Computed values

| Crystal | Symmetry | Functional | Remark | Formation enthalpy [eV per atom] |
|---|---|---|---|---|
| triclinic BeAl2Te3Se | P1 | LDA | doubtful: it includes the strain energy of another functional's geometry | -0.5 |